{"compound": "VSe2I2", "space_group": "C2/m", "system": "(11-2) surface", "method": "r2SCAN+D4", "surface energy [J/m2]": 0.14}
{"compound": "MgPo", "space_group": "F-43m", "system": "(331) surface", "method": "DFT (r2SCAN)", "remark": "may be polar", "surface energy [J/m2]": 0.43}
{"compound": "BiAsSe", "space_group": "Pnma", "system": "(210) surface, BiAsSe-terminated, with BiAsSe beneath", "method": "r2SCAN+rVV10", "surface energy [J/m2]": 0.66}
{"compound": "CuAuY2Si2", "space_group": "P-6m2", "system": "(11-20) surface, film 8.3 angstroms in thickness", "method": "r2SCAN+SOC", "remark": "doubtful: it includes the strain energy of another functional's geometry", "surface energy [J/m2]": 1.56}
{"compound": "Cu3Ag7", "space_group": "Amm2", "system": "(010) surface, film 7.9 angstroms in thickness", "method": "hybrid DFT (HSE06)", "remark": "doubtful: it includes the strain energy of another functional's geometry", "surface energy [J/m2]": 0.91}
{"compound": "HfTiB4", "space_group": "I-4m2", "system": "(100) surface, 6.4 Å film", "method": "HSE03", "remark": "doubtful: it includes the strain energy of another functional's geometry", "surface energy [J/m2]": 3.94}
{"compound": "Zr3O", "space_group": "P63/mmc", "system": "(10-13) surface", "method": "DFT (r2SCAN)", "surface energy [J/m2]": 1.56}
{"compound": "Co2GaGe", "space_group": "P-6m2", "system": "(10-12) surface", "method": "DFT (r2SCAN)", "surface energy [J/m2]": 1.34}